trigonal InB$_{2}$N$_{2}$P (#156) was studied in MACE-MPA-0 (machine-learned potential), where its conventional cell volume equals 65.61 Å³ and its number of formula units Z equals 1.

Within DFT (LDA), trigonal Ca$_{2}$LaS$_{3}$ (#164) is found to have a conventional cell volume of 134.0 Å³ and a number of atoms in the cell of 6.

orthorhombic copper indium disulfide (#33) was studied in DFT-r2SCAN, where its conventional cell volume equals 339.4 Å³, its number of formula units Z equals 4 and its volume per atom equals 21.21 Å³.

Within DFT-PBEsol, hexagonal YRu$_{3}$Si$_{2}$ (#191) is found to have a conventional cell volume (Z = 1) of 94.31 Å³ and a volume per atom of 15.72 Å³.